DFT results

DFT-r2SCAN predicts that AsCu5 (Cmmm, no. 65) has a states at the Fermi level of 0.30 per eV per atom. r²SCAN shifted to the HSE06 gap gives AgCa3O4 (Cmmm, no. 65) a calculated onset above band gap of 0.13 eV, an onset of direct absorption at 10 per μm of 1.52 eV, a direct absorption at 589 nm of 27 per μm and an efficiency of an ideal solar cell 0.5 μm thick by direct absorption of 28.7 %.